{"formula": "tetragonal BaLi2Sb2", "sg": "I4/mmm, tetragonal", "xc": "r2SCAN+rVV10 shifted to the HSE06 gap", "index of refraction at 589 nm for light polarized perpendicular to the c-axis": 3.38, "RI at 589 nm (along c)": 3.42}
{"formula": "orthorhombic RuNiFeNb", "sg": "Pmmm, orthorhombic", "xc": "DFT-r2SCAN", "formation energy per atom [eV per atom]": -0.15}
{"formula": "MgZr3Ir2NiAl2", "sg": "Amm2", "xc": "DFT-PBEsol", "remark": "without LO-TO splitting", "highest phonon wavenumber at q = 0 (without LO–TO splitting) [cm⁻¹]": 319}
{"formula": "triclinic V2Cu3Bi4O14", "sg": "P-1, triclinic", "xc": "r2SCAN+U", "net magnetization [μB per atom]": 0.00}
{"formula": "LiYFe2Te4", "sg": "P2/m", "xc": "DFT-r2SCAN", "formation energy per atom [eV per atom]": -0.69}
{"formula": "Sc3Ga5O12", "sg": "Ia-3d", "case": "Ga on Sc's site, in the growth that favours it most", "xc": "r2SCAN with HSE06 band edges", "defect formation energy ΔH_D,q (q = -2, E_F = E_V) [eV]": 10.38}
{"formula": "RbK2CrF6", "sg": "P21/c", "xc": "r2SCAN+U", "electron effective mass along b [m_0]": 11, "electron m* (∥ a) [m_0]": 15}
{"formula": "Sr3Ga2O6", "sg": "R-3c", "xc": "r2SCAN+U", "net magnetization [μB per atom]": 0.00}
{"formula": "Nb2MoRu4Rh", "sg": "P4/mmm", "xc": "DFT-HSE06", "mean atomic volume [Å3/atom]": 14.6}
{"formula": "CaIrO3-type MgGeO3", "case": "neutral missing oxygen atom (v_{O}), μ_O at the O-rich limit", "xc": "DFT-r2SCAN", "defect formation energy [eV]": 4.86}
{"formula": "stannite-type SnZnCu2Se4", "case": "missing selenium atom (v_{Se}), Δμ at the growth limit of lowest defect ΔH_f", "xc": "r2SCAN with HSE06 band edges", "defect formation energy ΔH_D,q (q = 0, E_F = E_V) [eV]": 1.37, "defect formation energy ΔH_D,q (q = -1, E_F = E_V) [eV]": 2.67}
{"formula": "BaMg2AuIn", "sg": "I4mm", "xc": "DFT-r2SCAN", "interband part of Im ε(ω) at a photon energy of 3 eV": 4.4, "interband part of Im ε(ω) at a photon energy of 5 eV": 4.1}
{"formula": "Zr33.33O66.67 glass", "case": "nitrogen at an interstitial site (N_{i}), mean of the individual site values", "xc": "DFT-HSE06", "remark": "this method missed its lab check; a learned potential made the glass; only 2 of 6 sites gave a value", "vertical transition level (+1 → 0) relative to the valence band maximum [eV]": 4.01, "energy separation from the vertical +1 → 0 level up to the conduction band edge [eV]": 1.28}
{"formula": "MnInIBr2", "sg": "P21/m", "xc": "r2SCAN+U+rVV10 shifted to the HSE06 gap", "long-wavelength refractive index": 2.19, "electronic contribution to the dielectric constant": 4.81, "n at 589 nm": 2.37, "double refraction at long wavelengths": 0.066, "birefringence Δn at 589 nm": 0.171, "direct optical absorption onset E_onset at 1 μm⁻¹ [eV]": 2.90}
{"formula": "cubic PaFrTe3", "sg": "Pm-3m, cubic", "xc": "r2SCAN+rVV10", "occupied Te 5p band centre relative to the VBM [eV]": -2.13}
{"formula": "trigonal Zn5Se4S", "sg": "P3m1, trigonal", "xc": "DFT-r2SCAN", "E_above_hull [meV per atom]": 12, "atomization energy per atom [eV per atom]": 2.91, "crystallographic density D_x [g/cc]": 5.07}
{"formula": "tetragonal Tc3W2TaZr4C5", "sg": "P4/mmm, tetragonal", "xc": "DFT-r2SCAN", "bulk modulus [GPa]": 270}
{"formula": "tetragonal Co2YP2", "sg": "P4/nmm, tetragonal", "xc": "DFT-r2SCAN", "saturation magnetic polarisation J_s [T]": 0.11, "spin polarization at E_F [%]": -5}
{"formula": "Fr6Co2O5", "sg": "Cm", "xc": "r2SCAN+U+rVV10", "net magnetization [μB per atom]": 0.00}
{"formula": "orthorhombic Cu2BaO4", "sg": "Fmmm, orthorhombic", "xc": "the Bethe-Salpeter equation (on r2SCAN's bands)", "BSE binding energy of the lowest singlet exciton [eV]": 1.470, "exciton singlet–triplet splitting [meV]": 612.7, "lowest bright exciton oscillator strength for optimally polarised light [per nm³]": 0.3, "total oscillator strength of the first bright excitonic transition [per nm³]": 0.09, "energy spacing from the lowest singlet exciton (S_1) to the first nondark one [meV]": 954, "splitting between the lowest singlet and the lowest bright exciton [meV]": 954}
{"formula": "Si clathrate IV", "xc": "DFT-r2SCAN", "formation energy per atom [eV per atom]": 0.11}
{"formula": "monoclinic IO2F", "sg": "Cc, monoclinic", "case": "under biaxial strain of +2% in the (010) plane", "xc": "PBEsol+D3(BJ)", "remark": "doubtful: this method may have relaxed the cell to another structure than the given one", "lowest Γ-point phonon frequency excluding acoustic modes (imaginary reported as negative) [cm⁻¹]": 74.02}
{"formula": "Zr4InSn", "sg": "P4/mcc", "xc": "DFT-r2SCAN", "remark": "metallic, and in good metals electrons carry most of the heat", "B/G": 1.70, "longitudinal sound velocity [km/s]": 5.08, "transverse sound velocity [km/s]": 2.92, "Debye velocity [km/s]": 3.24, "Debye temperature (Θ_D) [K]": 339, "theoretical minimum κ_L [W/m-K]": 0.75}
{"formula": "IrGaAl2", "sg": "Cmcm", "xc": "DFT-r2SCAN", "bulk modulus [GPa]": 131}
{"formula": "monoclinic RhNa2H2F8", "sg": "C2/m, monoclinic", "xc": "DFT-r2SCAN", "n-type DOS effective mass [m_0]": 17, "CB effective density of states at 300 K [cm⁻³]": 1.8e+21, "energy of the next same-spin conduction band above the lowest conduction band [eV]": 2.34, "opposite-spin CB edge relative to the overall CB minimum [eV]": 1.93, "m_h* [m_0]": 15, "density of states effective mass of holes [m_0]": 9.0}
{"formula": "trigonal Ni2CdRb3F9", "sg": "P-3m1, trigonal", "xc": "r2SCAN+U", "formation energy per atom [eV per atom]": -2.68}
{"formula": "tetragonal AgV3", "sg": "P4/nmm, tetragonal", "case": "(001) surface plane, slab: large", "xc": "DFT-r2SCAN", "r²SCAN adsorption energy of O [eV]": 0.14}
{"formula": "γ-Fe2SiO4", "sg": "Fd-3m, cubic", "case": "(01-12) surface plane, on: cation", "xc": "r2SCAN+U", "E_ad of CO on a metal(loid) cation [eV]": -0.64}
{"formula": "NaPHSe3", "sg": "C2/m", "xc": "r2SCAN shifted to the HSE06 gap", "long-wavelength refractive index": 2.43, "electronic contribution to the dielectric constant": 5.93, "n at 589 nm": 2.65, "double refraction at long wavelengths": 0.160, "birefringence Δn at 589 nm": 0.205, "direct optical absorption onset E_onset at 1 μm⁻¹ [eV]": 2.64}
{"formula": "hexagonal MoTe2", "sg": "P-6m2, hexagonal", "case": "(0001)-plane biaxial strain: +3%, cell clamped out of plane", "xc": "rev-vdW-DF2", "E_strained − E_unstrained [meV per atom]": 20.20, "average in-plane stress (tensile positive) [GPa]": 3.667}
{"formula": "Mg2CdZn2Se5", "sg": "Imm2", "xc": "DFT-HSE06", "calculated lowest direct bandgap [eV]": 2.63}
{"formula": "trigonal V2MnAg2BaO8", "sg": "P-3, trigonal", "xc": "r2SCAN+rVV10", "calculated lowest direct bandgap [eV]": 1.84}